Computed values

LiSr₂Fe₂N₃ (C2/c, #15) / r2SCAN shifted to the HSE06 gap / refractive index n along [010] at λ = 589 nm: 2.88 / n(589 nm) at 41° from c: 2.95 / refractive index n at 37° from [100] (λ = 589 nm): 3.90